| crystal | symmetry | theory | result |
|---|---|---|---|
| Al₄InNAs₄ | Imm2 | MACE-MPA-0 (machine-learned potential) | shear modulus (Hill average) 31.26 GPa; Young's modulus (Hill average) 82.81 GPa; highest zone-centre vibration of the computed cell 637.3 cm⁻¹; energy of mixing from In5NAs4 and Al5NAs4 in the Imm2 structure -3.431 meV/atom; Poisson's ratio (Hill average) 0.324; longitudinal speed of sound in a polycrystal 5.389 km/s |
| Zr-Ag-Zn compound ZrAgZn₂ | Fm3̄m | PET-OMat-S (machine-learned potential) | shear modulus (Hill average) 39.27 GPa; Young's modulus (Hill average) 104.4 GPa; elastic constant C11 137.3 GPa; elastic constant C12 84.11 GPa; elastic constant C44 50.99 GPa; Poisson's ratio (Hill average) 0.329 |
| Cd₂Hg₂SSe₃ | P3m1 | MACE-MPA-0 (machine-learned potential) | shear modulus (Hill average) 13.16 GPa; Young's modulus (Hill average) 35.63 GPa; elastic constant C11 58.15 GPa; elastic constant C12 34.11 GPa; elastic constant C13 27.59 GPa; elastic constant C33 71.93 GPa |
| Ga₂SSeTe | Cm | PET-OMat-S+D3(BJ) (machine-learned potential) | shear modulus (Hill average) 18.04 GPa; Young's modulus (Hill average) 45.40 GPa; Poisson's ratio (Hill average) 0.258; longitudinal speed of sound in a polycrystal 3.366 km/s; transverse speed of sound in a polycrystal 1.921 km/s; elastic Debye temperature 215.4 K |
| Ti-Au compound Ti₂Au₃ | Cmcm | PET-OMat-S (machine-learned potential) | shear modulus (Hill average) 44.85 GPa; Young's modulus (Hill average) 121.6 GPa; Poisson's ratio (Hill average) 0.356; longitudinal speed of sound in a polycrystal 3.884 km/s; transverse speed of sound in a polycrystal 1.838 km/s; elastic Debye temperature 238.6 K |
| Rb₂AuCuTe₂ (rubidium gold copper telluride) | C2/m | PET-OMAD-S (machine-learned potential) | shear modulus (Hill average) 5.88 GPa; Young's modulus (Hill average) 15.46 GPa; Poisson's ratio (Hill average) 0.315; longitudinal speed of sound in a polycrystal 2.086 km/s; transverse speed of sound in a polycrystal 1.084 km/s; elastic Debye temperature 107.5 K |
| Ba₂ZrTiN₄ (barium zirconium titanium nitride) | I4̄ | PET-OMAD-S (machine-learned potential) | shear modulus (Hill average) 22.15 GPa; Young's modulus (Hill average) 61.05 GPa; elastic constant C11 173.9 GPa; elastic constant C12 66.41 GPa; elastic constant C13 76.10 GPa; elastic constant C33 72.33 GPa |
| AuScS2 | R-3m | PET-OMAD-S (machine-learned potential) | shear modulus (Hill average) 16.53 GPa; Young's modulus (Hill average) 45.76 GPa; elastic constant C11 70.72 GPa; elastic constant C12 33.74 GPa; elastic constant C13 62.95 GPa; elastic constant C33 258.9 GPa |
| K3NaAu2Sb2 | Pm | SevenNet-0 (machine-learned potential) | shear modulus (Hill average) 4.44 GPa; Young's modulus (Hill average) 12.16 GPa; Poisson's ratio (Hill average) 0.369; longitudinal speed of sound in a polycrystal 2.086 km/s; transverse speed of sound in a polycrystal 0.950 km/s; elastic Debye temperature 99.57 K |
| Sr₂AgO₄ (strontium silver oxide) | I4/mmm | MACE-MPA-0 (machine-learned potential) | shear modulus (Hill average) 44.18 GPa; Young's modulus (Hill average) 114.9 GPa; elastic constant C11 156.3 GPa; elastic constant C12 47.74 GPa; elastic constant C13 66.50 GPa; elastic constant C33 204.8 GPa |
| Ba₂SrSnO (barium strontium tin oxide) | P4/mmm | DFT-PBEsol | shear modulus (Hill average) 29.83 GPa; Young's modulus (Hill average) 72.86 GPa; highest zone-centre vibration of the computed cell 204.1 cm⁻¹; energy of mixing from Ba3SnO and Sr3SnO in the Pm-3m structure 18.39 meV/atom; Poisson's ratio (Hill average) 0.221; longitudinal speed of sound in a polycrystal 3.879 km/s |
| Co-Pt-Pd compound Co₄PtPd₄ | I4/mmm | MACE-MPA-0 (machine-learned potential) | shear modulus (Hill average) 82.39 GPa; Young's modulus (Hill average) 215.6 GPa; elastic constant C11 313.7 GPa; elastic constant C12 95.51 GPa; elastic constant C13 152.1 GPa; elastic constant C33 261.0 GPa |